compound & symmetry & system & theory & magnetic moment [Bohr magnetons per atom] \\
\hline
tetragonal Ir$_{4}$FeSr$_{2}$Ge$_{3}$ & P-4m2 & -0.75% uniaxial strain along [110] & r²SCAN & 0.37 \\